Calculated properties

crystal & symmetry & functional & result \\
\hline
Rb2Rh3S4 & Fmmm & DFT-r2SCAN & modulus of the sulfur nuclear quadrupole coupling e²Qq/h 8.14 MHz; max. NQR freq. (S) 4.07 MHz \\
Ag₆SbAsS₆ & R3 & DFT-r2SCAN & modulus of the arsenic nuclear quadrupole coupling e²Qq/h 130 MHz; max. NQR freq. (As) 64.8 MHz \\
TiMnCu₄In₂ & P4/mmm & DFT-r2SCAN & modulus of the manganese nuclear quadrupole coupling e²Qq/h 2.81 MHz; max. NQR freq. (Mn) 0.844 MHz; Vzz(Cu) 0.18 ×10²¹ V/m²; (Vxx − Vyy)/Vzz at the Cu site 0.79; modulus of the copper nuclear quadrupole coupling e²Qq/h 0.979 MHz; max. NQR freq. (Cu) 0.538 MHz \\
ZrCr₃Ge₂ & P6₃/mmc & DFT-r2SCAN & modulus of the germanium nuclear quadrupole coupling e²Qq/h 23.4 MHz; max. NQR freq. (Ge) 3.90 MHz \\
BaNiSn & Pnma & DFT-r2SCAN & modulus of the nickel nuclear quadrupole coupling e²Qq/h 10.8 MHz; max. NQR freq. (Ni) 6.07 MHz; Vzz(Sn) -14.1 ×10²¹ V/m²; (Vxx − Vyy)/Vzz at the Sn site 0.96 \\
CsRb₂PdCl₅ & P4/mbm & r²SCAN+rVV10 & modulus of the rubidium nuclear quadrupole coupling e²Qq/h 14.8 MHz; max. NQR freq. (Rb) 7.40 MHz \\
La2PdCuGe4 & Amm2 & DFT-r2SCAN & modulus of the copper nuclear quadrupole coupling e²Qq/h 3.44 MHz; max. NQR freq. (Cu) 1.77 MHz \\
CaPd₄B & Pnma & DFT-r2SCAN & modulus of the boron nuclear quadrupole coupling e²Qq/h 0.638 MHz; max. NQR freq. (B) 0.341 MHz \\
CaCrRuP2 & I-4m2 & DFT-r2SCAN & modulus of the chromium nuclear quadrupole coupling e²Qq/h 6.60 MHz; max. NQR freq. (Cr) 3.30 MHz; Vzz(Ru) 3.19 ×10²¹ V/m²; (Vxx − Vyy)/Vzz at the Ru site 0.00; modulus of the ruthenium nuclear quadrupole coupling e²Qq/h 35.5 MHz; max. NQR freq. (Ru) 10.7 MHz \\
HfPd₇Sb₂ & I4/mmm & DFT-r2SCAN & modulus of the antimony nuclear quadrupole coupling e²Qq/h 79.5 MHz; max. NQR freq. (Sb) 23.8 MHz \\
Sc₄Ru₂PtIn & R3̄m & DFT-r2SCAN & modulus of the indium nuclear quadrupole coupling e²Qq/h 27.7 MHz; max. NQR freq. (In) 4.62 MHz \\
LiPtIO₆ & P3̄1c & DFT-r2SCAN & modulus of the iodine nuclear quadrupole coupling e²Qq/h 138 MHz; max. NQR freq. (I) 41.5 MHz; Vzz(O) -15.9 ×10²¹ V/m²; (Vxx − Vyy)/Vzz at the O site 0.62; modulus of the oxygen nuclear quadrupole coupling e²Qq/h 9.82 MHz; max. NQR freq. (O) 2.77 MHz \\
Mg₂Ag₃Ga₂ & C2/m & DFT-r2SCAN & modulus of the gallium nuclear quadrupole coupling e²Qq/h 6.14 MHz; max. NQR freq. (Ga) 3.51 MHz \\
Nb2IrZn & Pmmm & DFT-r2SCAN & modulus of the zinc nuclear quadrupole coupling e²Qq/h 11.1 MHz; max. NQR freq. (Zn) 3.19 MHz \\
CaZn₂N₂ & P3̄m1 & DFT-r2SCAN & modulus of the zinc nuclear quadrupole coupling e²Qq/h 13.7 MHz; max. NQR freq. (Zn) 4.10 MHz; Vzz(N) -0.048 ×10²¹ V/m²; (Vxx − Vyy)/Vzz at the N site 0.00; modulus of the nitrogen nuclear quadrupole coupling e²Qq/h 0.024 MHz; max. NQR freq. (N) 0.018 MHz \\
Sc₂TaRh₅B₂ & P4/mbm & DFT-r2SCAN & modulus of the tantalum nuclear quadrupole coupling e²Qq/h 141 MHz; max. NQR freq. (Ta) 30.3 MHz; Vzz(B) -0.40 ×10²¹ V/m²; (Vxx − Vyy)/Vzz at the B site 0.10; modulus of the boron nuclear quadrupole coupling e²Qq/h 0.395 MHz; max. NQR freq. (B) 0.198 MHz \\